DFT results

| Formula | Space group | Method | Crystal density [g cm⁻³] | Energy relative to competing phases [meV atom⁻¹] | experiment |
|---|---|---|---|---|---|
| lithium gallium disulfide | I-42d | vdW-DF3-opt2 | 2.94 | -92 | LiGaS2 (Pna21): density = 2.94 g/cm³ (calculated X-ray density) |